First-principles data

crystal; space group; method; result
LaZn₅; P6/mmm, No. 191; PBEsol; B_0 84 GPa
Na2TlBO3; P21/m; r²SCAN; formation energy from the elements -1.91 eV/atom
CuHgAlCl₆; C2, No. 5; r2SCAN+D4; "crystal density 3.62 g/cm³; formation energy ΔE_cp relative to the most competing phases 29 meV atom⁻¹"
Pt₂CuAl; P3m1, No. 156; EAM (force field); volume per atom 14.3 Å³/atom